Calculated properties

| Crystal | Symmetry | Case | Functional | Remark | Result |
|---|---|---|---|---|---|
| Ge2TeS2 | Cc, #9 | - | r2SCAN+rVV10 | - | average volume per atom 32.5 Å³/atom |
| BaSrAu4 | Immm, #71 | - | HSE06 | - | lowest optical phonon frequency at Γ (imaginary shown as negative) 18.06 cm-1 |
| BaInSn6 | Amm2, #38 | - | r²SCAN | - | 450 nm reflectance 69 %; 550 nm reflectance 71 %; 633 nm reflectance 72 %; 650 nm reflectance 73 % |
| CdRhF6 | P-31c, #163 | - | HSE06 | - | max. atomic spin moment m_s 0.799 μB |
| C12H6KN4O2S | P2_1/m, #11 | - | r2SCAN+rVV10 | has imaginary modes; without LO-TO splitting | highest phonon wavenumber at q = 0 (without LO–TO splitting) 3204 cm-1 |
| MgGeAs2 | I-42d | - | r²SCAN | - | r2SCAN gap without SOC 1.22 eV |
| NaCuSi6As6 | P2/m, #10 | - | r²SCAN | - | calculated min. direct gap 1.62 eV |
| PtAg3 | Pm-3m, #221 | (111) face, PtAg3 termination above PtAg3 | r²SCAN | - | vacuum work function 4.68 eV |
| MgCoTeO6 | P-31c, #163 | - | r2SCAN+U shifted to the HSE06 gap | - | calculated onset–gap separation (E_onset − E_gap) 0.01 eV; direct absorption edge (α = 10 μm⁻¹) 2.82 eV; optical absorption coefficient for vertical transitions at a wavelength of 589 nm 0.00 per μm; η_max of an ideal 0.5 μm thick solar cell (direct transitions only) 9.1 % |
| hexagonal NbSe2 (0001)/InSe (0001) [P-6m2] | - | - | r2SCAN+rVV10 | this method failed a lab check: work of separation | work of separation per unit area 0.274 J m-2 |
| InGa3Al2As2Sb4 | P1, #1 | - | HSE12 | - | calculated bandgap 1.23 eV |
| Ag2HgGeTe4 | I-4, #82 | - | r2SCAN+rVV10 | - | average volume per atom 31.7 Å³/atom |
| aluminate sodalite Sr4Al6O12Se | - | - | r²SCAN | - | mean on-site interatomic force constant (IFC) for Sr 102 N/m; mean on-site interatomic force constant (IFC) for Al 490 N/m; mean on-site interatomic force constant (IFC) for O 285 N/m; mean on-site interatomic force constant (IFC) for Se 57 N/m |
| HfCo4Rh | F-43m, #216 | - | r²SCAN | - | Hf-projected spin moment magnitude from a calculation with spin-orbit coupling 0.31 μB; Co-projected spin moment magnitude from a calculation with spin-orbit coupling 1.87 μB; Rh-projected spin moment magnitude from a calculation with spin-orbit coupling 0.73 μB; net spin moment with SOC 7.19 μB per formula unit |
| RbZn2P3O10 | C2/c, #15 | - | r²SCAN | - | calculated bandgap 5.02 eV |
| W3CrB3 | Cmcm, #63 | - | r²SCAN | - | G-modulus 199 GPa; Young's modulus E 501 GPa; Poisson's coefficient ν 0.26; theoretical density 14.4 g cm⁻³; modulus of hydrostatic compression 349 GPa; A_U 0.44 |
| NdCo12B6 | R-3m, #166 | - | r²SCAN | - | average volume per atom 9.9 Å³/atom |
| MnPt6In | P4/mmm, #123 | shear strain of +1.8% between the [110] and [001] directions | PET-OMat-S (machine-learned potential) | - | energy relative to the unstrained structure 1.127 meV per atom; shearing stress 1.263 GPa |
| GaS | C2/m, #12 | - | r2SCAN+rVV10 | - | vibrational free energy at 50 K 40 meV per atom; vibrational free energy at 100 K 37 meV per atom; vibrational free energy at 200 K 22 meV per atom; vibrational free energy at 298 K -3 meV per atom; vibrational free energy at 600 K -121 meV per atom; vibrational free energy at 1000 K -337 meV per atom |
| Ti(SeO3)2 | P2_1/c, #14 | gallium atom occupying a titanium lattice site | r2SCAN with HSE06 band edges | - | ZPL (e⁻ capture at q = 0) 3.13 eV; structural relaxation energy after a defect of charge 0 captures an electron 1.35 eV; average phonon energy for electron capture in charge state 0 55 meV; lower bound on the HR factor for electron capture at charge 0 24.8; classical ΔE_b for nonradiative electron capture at charge 0 0.59 eV; PL band maximum ħω_max for radiative capture of a CBM electron in charge state 0 1.78 eV |
| C6H16F6N2OTi | P-1, #2 | - | r2SCAN+rVV10 shifted to the HSE06 gap | - | refractive index n (λ → ∞) 1.56; high-frequency dielectric constant ε_∞ 2.43; real part of the complex refractive index at 589 nm 1.57; static electronic birefringence 0.007; birefringence at a wavelength of 589 nm 0.008; V-number 67 |
| ScCrNbO6 | P-31c | - | r2SCAN+U | - | m_n* parallel to the (001) plane 1.3 mₑ; effective electron mass in the c direction 1.9 mₑ |
| Sc3Ag3Au2 | P-62m, #189 | - | r²SCAN | - | unscreened plasma energy of the conduction electrons 3.26 eV; lowest of the three principal unscreened plasma energies 2.87 eV; lowest plasmon frequency 10.89 eV; localized surface plasmon resonance quality factor −ε_1/ε_2 at 633 nm 0.42; solar energy absorption of an opaque layer 38 %; luminous transmittance T_lum for a 10 nm thin film 35 % |
| AlCo7Si8 | P1, #1 | far configuration | r²SCAN | - | d_min(Al–Al) 4.458 Å |
| BiAsTeSe2 | R3m, #160 | - | HSE06 + spin-orbit coupling | - | intrinsic Seebeck coefficient along the a axis at 300 K -277 uV/K; intrinsic Seebeck coefficient along the a axis at 600 K -146 uV/K; intrinsic Seebeck coefficient along the a axis at 900 K -102 uV/K; Seebeck coefficient S_c of the undoped material at 300 K 91 uV/K; Seebeck coefficient S_c of the undoped material at 600 K 157 uV/K; Seebeck coefficient S_c of the undoped material at 900 K 178 uV/K |
| NbAu7 | Fm-3m, #225 | - | PET-OMat-S (machine-learned potential) | - | G_Hill 16.19 GPa; aggregate Young's modulus Y (VRH) 46.82 GPa; C11 164.7 GPa; C12 133.6 GPa; C44 16.64 GPa; ν_H 0.446 |
| rhombohedral Ni3Se2 (10-11)/hexagonal BaAgSb (0001), coincidence cell 2 | - | - | r2SCAN+rVV10 | this method failed a lab check: work of separation | work of separation per unit area 0.759 J m-2 |
| W3Mo4 | C2/m, #12 | (110) face, 12.9 Å thick film | r²SCAN | - | nearest-neighbor distance averaged over all atoms 2.645 Å; distance between the top and bottom atomic planes of the slab 12.03 Å; closest atom–atom distance 2.541 Å |
| Sr3Zn2Si3 | Cmcm | - | r²SCAN | - | wavelength of the dip in reflectivity 720 nm; R at the reflectance dip 41 % |
| Hf3Rh5 contact to Ge (100) | - | - | r2SCAN with HSE06 band edges | this method failed its lab check | E_c − E_F at the interface 0.64 eV; E_F − E_v at the interface 0.01 eV |
| AuCuBi2O2Se2 | P-4m2 | - | sX-LDA | - | calculated bandgap 0.87 eV |
| Pt3CoCu6Al2 | Cm, #8 | - | SevenNet-0 (machine-learned potential) | - | lowest optical phonon frequency at Γ (imaginary shown as negative) 57.14 cm-1 |